Calculated properties

* Br1 Cl1 Sr1 [Pnma]: r²SCAN+rVV10 volume of the unit cell (12 atoms) 350.0 Å³
* CrCl2 [Pnnm]: r²SCAN+D4 volume of the unit cell 134.4 Å³, number of formula units Z 2, volume per atom 22.40 Å³
* Lu1 P2 Pt4 [P42/mnm]: SevenNet-l3i5 (machine-learned potential) volume of the unit cell 232.0 Å³, number of atoms in the cell 14, volume per atom 16.57 Å³
* C15 HfV2 [Fd-3m]: PET-OMat (a learned potential that was trained on PBE), at its own relaxed structure and not DFT's (remark: in space group I4_1/amd) volume of the unit cell (Z = 8) 392.2 Å³